Within r2SCAN, La2CuN2F2 [I4/mmm] is found to have an interband contribution to ε2 at 0.5 eV of 0.00, an interband contribution to ε2 at 0.75 eV of 0.00, an interband contribution to ε2 at 1 eV of 0.82, an interband contribution to ε2 at 1.25 eV of 2.5, an interband contribution to ε2 at 1.5 eV of 2.0 and an interband contribution to ε2 at 2 eV of 1.3.